We ran r2SCAN+rVV10 on YInF6 [Pmn21] and found that its separation ΔE between the top valence band and the next lower band at the hole band edge is 0.06 eV, its minimum energy separation to the next conduction band for states near the CBM is 2.28 eV, its smallest separation ΔE_min to the next band for near-edge hole states is 0.00 eV, its abs(Ec↑ − Ec↓) is 0.00 eV and its energy separation between the VBM and the opposite-spin valence band edge is 0.00 eV.